boron phosphide (P-6m2) | r²SCAN | volume of the unit cell (2 atoms) 20.72 Å³ | volume per atom 10.36 Å³
AgIn2AsSe2 (I-4m2) | MS0 | volume of the unit cell (12 atoms) 339.5 Å³
ordered KBr0.8I0.2 (C2/m) | r²SCAN | volume of the unit cell (20 atoms) 754.4 Å³ | volume per atom 37.72 Å³
CuF6 (R-3) | r²SCAN | volume of the unit cell (hexagonal axes, Z = 3) 257.5 Å³
TiMo4Ru (C2/m) | GGA-PBEsol | volume of the unit cell (12 atoms) 179.8 Å³
Na4IrO4 (I4/m) | GGA-PBEsol | volume of the unit cell 236.9 Å³ | number of formula units Z 2
InGaS3 (P61) | GGA-PBEsol | volume of the unit cell 696.2 Å³ | number of atoms in the cell 30
CsPS3 (Immm) | MACE-MPA-0+D3(BJ) (machine-learned potential) | volume of the unit cell (Z = 4) 589.0 Å³